Computed values

Crystal & Symmetry & Functional & Cell volume (Z = 1) [Å³] \\
\hline
hexagonal Cd$_{2}$Ho & P6/mmm, #191 & r2SCAN & 71.31 \\